First-principles data

CaAg2SiSeS3 [P1] by TM (remark: doubtful: it relaxed to a cell whose proportions differ from the given one's by over 8%) => average volume per atom 21 Å^3/atom
triclinic Ag9BS6 [P1, triclinic], neutral sulfur vacancy defect (site 6 of 6), calculated in a cell of 32 atoms by HSE06 => calculated widest gap in the density of states around EF 1.511 eV, calculated HOMO-LUMO energy gap ΔEHL 1.511 eV
monoclinic LiGdP4O12 [C2/c, monoclinic] by r²SCAN (remark: the magnetic order is undecided) => largest site-resolved magnetic moment 6.88 Bohr magnetons, μ0M 0.36 T, energy by which FM order is favored over the best competing order 0.0 meV per magnetic atom
Sc4AsTe3 [Cmmm] by r²SCAN+rVV10 => equilibrium crystal shape (ECS) elongation 1.07, flatness of the crystal's equilibrium form 1.01, surface area fraction of the dominant form on the equilibrium crystal shape 68 %, average surface energy of the equilibrium crystal shape 0.60 J/m², formation energy of a 5 nm nanoparticle -1.276 eV per atom
monoclinic Cu2CdGeSe2S2 [C2, monoclinic] by r²SCAN => cv at 298 K 0.348 kJ/(kg K)
triclinic Li2InGaSSe3 [P1, triclinic] by PET-OMat-S (machine-learned potential) => modulus of rigidity (Hill average) 17.01 GPa, polycrystalline Young's modulus (Hill) 43.83 GPa, ν (Hill average) 0.288, longitudinal acoustic velocity (polycrystalline average) 3.807 km/s, shear sound speed (polycrystalline) 2.076 km/s, θD from the mean sound velocity 237.1 K
Mn4InC2As [P-6m2] by r²SCAN => Mn 3d orbital occupancy per atom 5.6, centroid of the occupied Mn 3d PDOS (EF = 0) -2.93 eV, In 5s orbital occupancy per atom 1.1, centroid of the occupied In 5s PDOS (EF = 0) -6.28 eV, In 5p orbital occupancy per atom 2.3, centroid of the occupied In 5p PDOS (EF = 0) -3.93 eV
trigonal CsK2Ho(PO4)2 [P-3m1, trigonal], electrons in the conduction band by r²SCAN + spin-orbit coupling => peak τ-scaled power factor σS²/τ at 300 K 3.1 ×10¹⁰ W/(m K² s), peak τ-scaled power factor σS²/τ at 600 K 11 ×10¹⁰ W/(m K² s), peak τ-scaled power factor σS²/τ at 900 K 21 ×10¹⁰ W/(m K² s)
tetragonal ScCu2 [I4/mmm, tetragonal] by r²SCAN => equilibrium crystal shape (ECS) elongation 1.15, flatness of the crystal's equilibrium form 1, surface area fraction of the dominant form on the equilibrium crystal shape 33 %, average surface energy of the equilibrium crystal shape 1.59 J/m², formation energy of a 5 nm nanoparticle -0.056 eV per atom, ECS sphericity 0.93
tetragonal ScNi2Cu [I4/mmm, tetragonal] by r²SCAN => nearest-neighbour Ni–Cu distance 2.59 Å, nearest-neighbour Sc–Ni distance 2.59 Å
monoclinic ZrTe3 [P2_1/m, monoclinic] by HSE06 + spin-orbit coupling => S (undoped, τ ∝ 1/DOS, 300 K) -32 μV/K, S (undoped, τ ∝ 1/DOS, 600 K) -52 μV/K, S (undoped, τ ∝ 1/DOS, 900 K) -67 μV/K
trigonal Sc2C(01-11)/cubic GaP(110) interface by r²SCAN+rVV10 => minimum atom–atom distance between film and substrate 1.83 Å, interface dipole Δ -1.01 eV
3R-CuInO2, native indium interstitial by r²SCAN with HSE06 band edges (remark: further charges may be stable) => ZPL energy for electron capture by the +2 charge state 1.22 eV, dFC (electron capture, initial charge state +2) 0.25 eV, average phonon energy ⟨ħω⟩ for electron trapping at a defect of charge +2 35 meV, Huang–Rhys factor S (lower bound, electron capture, q = +2) 7.2, classical NMP barrier (e⁻ capture, initial charge state +2) 0.92 eV, luminescence peak if a centre of charge +2 captures an electron radiatively 0.97 eV
Pbcn W2C(101) on P42/nmc ZrO2(101) by r²SCAN+rVV10 with HSE06 band edges (remark: this method failed a lab check: a barrier's change between two metals on one substrate) => Schottky barrier to the conduction band 1.61 eV, Schottky barrier to the valence band 4.08 eV
KAs2 [C2/m] by r²SCAN + spin-orbit coupling => VB spin splitting 0.00 meV, valence-band spin-splitting strength αv 0.00 eV Å, spin splitting of the conduction band 0.00 meV, conduction-band spin-splitting coefficient α 0.00 eV Å
trigonal Sc2InAl3N6 [P-3m1, trigonal], silicon incorporated on the aluminum sublattice (site 2 of 2), sublattice concentration 1/12 by PET-OMAD-S (machine-learned potential) => substitution energy 1.1 eV
La2Pt4AgZn3 [P-4m2] by r²SCAN => average Bader charge of La 1.68 e, average Bader charge of Pt -1.05 e, average Bader charge of Ag -0.11 e, average Bader charge of Zn 0.32 e
monoclinic Y2ScHfP4 [P2/m, monoclinic] by r²SCAN => shear modulus μ 75.6 GPa, E-modulus 184 GPa, Poisson ratio 0.22, density 5.35 g/cm³, bulk modulus 108 GPa, universal elastic anisotropy index 0.44
monoclinic NiP2TeO8 [P2_1/m, monoclinic] by r²SCAN+U => electron effective mass 40.00 m0
RbK2Tl3I6 [C2/m] by r²SCAN+rVV10 => calculated smallest direct band-gap energy Eg,dir 3.37 eV, calculated E_gap with SO coupling 2.98 eV
orthorhombic CsRbAgBi [Ama2, orthorhombic] by optB88-vdW => electron effective mass 0.17 m0
orthorhombic RbCdAuSe2 [Cmme, orthorhombic] by r²SCAN+rVV10 => calculated smallest direct band-gap energy Eg,dir 2.34 eV, calculated E_gap with SO coupling 1.99 eV
monoclinic YHfF7 [P2_1, monoclinic] by r²SCAN => electronic contribution to the dielectric constant from r2SCAN 2.20
monoclinic CuAuF6 [P2_1/c, monoclinic], absolute temperature 300 K by r²SCAN => cutoff frequency for 50% of the phonon heat transport 53 1/cm, cutoff frequency for 90% of the phonon heat transport 244 1/cm
monoclinic Li2HgSiS2Se2 [C2, monoclinic] by PBEsol => lowest ω_opt(Γ) (< 0 if imaginary) 46.75 1/cm, average high-frequency dielectric constant 6.346, directionally averaged long-wavelength refractive index 2.519
rhombohedral Mg3Ga2Se6 [R3, rhombohedral] by derived from HSE06, and from the study of self-trapping (r²SCAN, with the carrier's self-interaction removed), with any spin-orbit correction => calculated band gap (including any spin-orbit correction) minus the self-trapped hole level depth 1.51 eV
monoclinic Cu2V2O7 [C2/c, monoclinic] by r²SCAN+U => principal EFG component Vzz at the Cu site -8.77 ×10²¹ V/m², asymmetry parameter of the electric field gradient at Cu 0.24, modulus of the copper nuclear quadrupole coupling e²Qq/h 46.7 MHz, highest nuclear quadrupole resonance frequency of copper 23.6 MHz, principal EFG component Vzz at the V site -5.04 ×10²¹ V/m², asymmetry parameter of the electric field gradient at V 0.72
rhombohedral SrGa2Sb2 [R-3m, rhombohedral] by r²SCAN+rVV10 => Re εr at 633 nm wavelength 20, imaginary dielectric function ε2(633 nm) 10
Ga2Te2S3 [C2/m] by HSE06+D3(BJ) (remark: doubtful: the cell and its end members may not have kept one structure) => mixing energy relative to Ga2Te5 and Ga2S5 in the C2/m structure -5.596 meV atom⁻¹
orthorhombic YCuS2 [P2_12_12_1, orthorhombic], p-type transport by HSE06 + spin-orbit coupling => highest power factor normalised by the relaxation time at 300 K with a Seebeck coefficient of magnitude no less than 100 microvolts per K 8.4 ×10¹⁰ W/(m K² s)
Zr4CuZn [I422] by r²SCAN => optical reflectivity R at 450 nm 53 %, optical reflectivity R at 550 nm 59 %, optical reflectivity R at 633 nm 64 %, optical reflectivity R at 650 nm 65 %
orthorhombic SrCmVO4 [Aem2, orthorhombic] by r²SCAN+U => energy above the convex hull 0.0 meV atom⁻¹, density 8.05 g/cm³, net magnetic moment 5 μB per formula unit, E_form (SOC) -3.115 eV per atom